Calculated properties

Calculations on In2AlF9 (P321) with r2SCAN meta-GGA yield a frequency of the strongest IR mode of 598 1/cm, an intensity of the strongest infrared line of 1616 km/mol, a sum of infrared (IR) band intensities of 3630 km/mol and a highest longitudinal-optic (LO) polar mode frequency of 721 1/cm.
Calculations on Dy2VO5 (P21/c) with r2SCAN+U and HSE06 yield a frequency of the strongest IR mode of 702 1/cm, an intensity of the strongest infrared line of 1548 km/mol, a sum of infrared (IR) band intensities of 7962 km/mol and a highest longitudinal-optic (LO) polar mode frequency of 862 1/cm.
With r2SCAN and HSE06, we obtain for Gd5Y3O12 (I212121) a frequency of the strongest IR mode of 275 1/cm, an intensity of the strongest infrared line of 2009 km/mol, a sum of infrared (IR) band intensities of 16686 km/mol and a highest longitudinal-optic (LO) polar mode frequency of 608 1/cm.
With r2SCAN meta-GGA, we obtain for MgCdO2 (I-42d) a frequency of the strongest IR mode of 468 1/cm, an intensity of the strongest infrared line of 688 km/mol, a sum of infrared (IR) band intensities of 2014 km/mol and a highest longitudinal-optic (LO) polar mode frequency of 624 1/cm.
Calculations on InF2 (C2/c) with r2SCAN meta-GGA yield a frequency of the strongest IR mode of 439 1/cm, an intensity of the strongest infrared line of 138 km/mol, a sum of infrared (IR) band intensities of 813 km/mol and a highest longitudinal-optic (LO) polar mode frequency of 518 1/cm.
With r2SCAN meta-GGA, we obtain for tetrarooseveltite (bismuth arsenate) a frequency of the strongest IR mode of 743 1/cm, an intensity of the strongest infrared line of 2320 km/mol, a sum of infrared (IR) band intensities of 5907 km/mol and a highest longitudinal-optic (LO) polar mode frequency of 861 1/cm.
With r2SCAN+U+rVV10 and HSE06, we obtain for MnPdO4 (C2/m) a frequency of the strongest IR mode of 495 1/cm, an intensity of the strongest infrared line of 1829 km/mol, a sum of infrared (IR) band intensities of 5250 km/mol and a highest longitudinal-optic (LO) polar mode frequency of 686 1/cm.
Calculations on CoGa2O4 (Imma) with r2SCAN+U and PBEsol+U yield a frequency of the strongest IR mode of 375 1/cm, an intensity of the strongest infrared line of 911 km/mol, a sum of infrared (IR) band intensities of 4341 km/mol and a highest longitudinal-optic (LO) polar mode frequency of 704 1/cm.
Calculations on Na2TiOS2 (P21/c) with r2SCAN meta-GGA yield a frequency of the strongest IR mode of 617 1/cm, an intensity of the strongest infrared line of 1367 km/mol, a sum of infrared (IR) band intensities of 3465 km/mol and a highest longitudinal-optic (LO) polar mode frequency of 811 1/cm.